Formula & Space group & Method & Result \\
\hline
Cs2CaPuO6 & Fm-3m & r²SCAN & position of the highest-frequency peak in the oxygen NQR spectrum 1.04 MHz \\
double perovskite Ba2ZnMoO6 & - & r²SCAN & position of the highest-frequency peak in the oxygen NQR spectrum 0.553 MHz \\
Ba2HfSnO6 & Fm-3m & r²SCAN & position of the highest-frequency peak in the oxygen NQR spectrum 0.975 MHz \\
Rb2LiLuCl6 & Fm-3m & r2SCAN+rVV10 & position of the highest-frequency peak in the chlorine NQR spectrum 4.37 MHz \\
Ba2BiGaO6 & Fm-3m & r²SCAN & position of the highest-frequency peak in the oxygen NQR spectrum 2.44 MHz \\